{"compound": "Ti4NiGaN2", "space_group": "P-6m2", "method": "r2SCAN", "volume of the unit cell [Å³]": 99.07, "number of formula units Z": 1}